DFT results

cubic Sr3AsBr3 in Pm-3m, No. 221 by DFT (PBEsol) => unit-cell volume 236.6 Å³, number of formula units Z 1